Calculated properties

| formula | symmetry | case | method | average electron effective mass [m0] |
|---|---|---|---|---|
| Ba3Sc2Cu2O5S2 | I4/mmm, #139 | +0.5% biaxial strain in the (110) plane | DFT (r2SCAN) | 0.46 |
| C2H6Zn | P2_1/c, #14 | at 1 GPa | HSE06+D3(BJ) | 1.63 |
| rubidium scandium telluride RbSc5Te8 | C2/m, #12 | - | r2SCAN+rVV10 | 0.77 |
| Cu4InGaAl2S8 | Amm2, #38 | +2% uniaxial strain along [100] | GLLB-SC | 0.23 |
| C12H22O4Pb | P-1, #2 | - | r2SCAN+rVV10 | 3.10 |
| Rb2H4SeSI2 | Pmm2, #25 | - | r2SCAN+D3(BJ)-ATM | 0.41 |
| potassium silver gold sulfide K2AgAuS2 | C2/m, #12 | - | r2SCAN+rVV10 | 0.46 |
| strontium copper indium telluride SrCuInTe3 | P2_1/m, #11 | - | r2SCAN+rVV10 | 0.44 |
| C22H30MgO10 | P-1, #2 | - | r2SCAN+rVV10 | 6.40 |
| Ag2SeO4 | I-42m, #121 | - | DFT (r2SCAN) | 0.39 |
| Gd2GeWO8 | I-4 | - | DFT (r2SCAN) | 2.80 |
| strontium plutonium hydride SrPu2H8 | C2/m, #12 | - | DFT (r2SCAN) | 25.00 |
| CsPo | Pbam, #55 | +3% biaxial strain in the (001) plane, other dimensions held | TASK | 1.34 |
| RbK3SeSO6 | P3m1, #156 | - | DFT-PBEsol | 1.95 |
| thallium silver chromium chloride Tl2AgCrCl6 | C2/m, #12 | - | r2SCAN+U+rVV10 | 1.10 |
| thallium copper tantalum sulfide Tl3Cu3Ta2S8 | C2, #5 | - | r2SCAN+rVV10 | 0.97 |